Calculated properties

DFT-PBEsol gives cubic Al3InN4 (space group Pm-3m, #221) a unit cell volume of 76.89 Å³, a number of atoms in the cell of 8 and a volume per atom of 9.611 Å³.
DFT-r2SCAN gives monoclinic Ba2Sc2(B2O5)(BO3)2 (space group C2/c, #15) a unit cell volume of 937.1 Å³, a number of atoms in the cell of 76 and a volume per atom of 12.33 Å³.
DFT-PBEsol predicts that tetragonal LiY2Ag (space group P4/mmm, #123) has a unit cell volume (Z = 1) of 95.38 Å³ and a volume per atom of 23.85 Å³.
DFT-r2SCAN predicts that tetragonal Ca2NiRh3Ga4 (space group P-4m2, #115) has a unit cell volume (10 atoms) of 176.1 Å³ and a volume per atom of 17.61 Å³.
DFT-r2SCAN predicts that L12-ordered Fe3Pt has a unit cell volume (4 atoms) of 52.55 Å³.
DFT-r2SCAN predicts that orthorhombic Zn3CrN4 (space group Pmn21, #31) has a unit cell volume (16 atoms) of 180.5 Å³.
DFT-r2SCAN predicts that orthorhombic AgNbO3 (silver metaniobate) (space group Pmc21, #26) has a unit cell volume (10 atoms) of 123.3 Å³.
DFT-HSE06 gives trigonal MgCd2STe2 (space group P3m1, #156) a unit cell volume of 186.1 Å³ and a number of atoms in the cell of 6.
PET-OMat-S (machine-learned potential) predicts that TaNbN2 (space group P3m1) has a unit cell volume of 160.2 Å³ and a number of formula units Z of 3.
rVV10 gives tetragonal BeC2 (beryllium dicarbide) (space group P42/mnm, #136) a unit cell volume (6 atoms) of 60.53 Å³ and a volume per atom of 10.09 Å³.
SevenNet-l3i5+D3(BJ) (machine-learned potential) gives tetragonal Sr2TiPbO6 (space group I4/m, #87) a unit cell volume (Z = 2) of 268.7 Å³.
DFT-r2SCAN gives rhombohedral ZnTiMoO6 (space group R3, #146) a unit cell volume (hexagonal axes, 27 atoms) of 311.3 Å³.
SevenNet-l3i5 (machine-learned potential) gives orthorhombic Ni3Ag3Au2In16 (space group I222, #23) a unit cell volume of 1034 Å³ and a number of formula units Z of 2.
DFT-HSE06 predicts that NiPdAuZn3 (space group I4/mmm) has a unit cell volume of 334.8 Å³, a number of formula units Z of 4 and a volume per atom of 13.95 Å³.
DFT-r2SCAN predicts that rhombohedral GaAl3O6 (space group R3, #146) has a unit cell volume (hexagonal axes) of 263.1 Å³ and a number of atoms in the cell of 30.
DFT-r2SCAN gives LiGdSn2 (space group Cmcm) a unit cell volume (Z = 4) of 378.7 Å³ and a volume per atom of 23.67 Å³.